DFT results

r2SCAN run on hexagonal TiS (titanium(II) sulfide) (P-6m2) finished: cell volume = 29.67 Å³, number of atoms in the cell = 2
PET-OMAD-S (machine-learned potential) run on AlB2-type tantalum diboride (P6/mmm) finished: cell volume (Z = 1) = 27.10 Å³
PBEsol run on hexagonal NbCrP (P-62m) finished: cell volume = 117.5 Å³, number of formula units Z = 3
PET-OMat-S (machine-learned potential) run on monoclinic Pd5Te2 (C2/m) finished: cell volume = 501.5 Å³, number of atoms in the cell = 28, volume per atom = 17.91 Å³